Simulation summary

| Formula | Space group | Functional | Result |
|---|---|---|---|
| KMg₄P₃ | R3̄m | HSE06 hybrid DFT | cell volume V (hexagonal axes, Z = 3) 558.7 Å³ |
| InGaAlSb3 | Imm2 | SevenNet-0 (machine-learned potential) | cell volume V 387.1 Å³; number of atoms in the cell 12; volume per atom 32.26 Å³ |
| HfZr₅In₃N₃ | Cm | HSE06 hybrid DFT | cell volume V 413.6 Å³; number of formula units Z 2 |
| W2N | P-31m | r2SCAN meta-GGA | cell volume V 110.3 Å³; number of atoms in the cell 9; volume per atom 12.26 Å³ |